Computed values

Crystal  Space group  Method  Convex hull distance ΔE$_{hull}$ [meV per atom]  Cohesive energy [eV/atom]  D(E$_{F}$) [per eV per atom]  Bare Sommerfeld coefficient [mJ/(mol K²)]  D$_{calc}$ [g/cm3]  Formation energy per atom including spin-orbit coupling [eV/atom]
ScMgHf2  P4mm  r2SCAN  44  4.59  0.72  6.76  7.73  0.023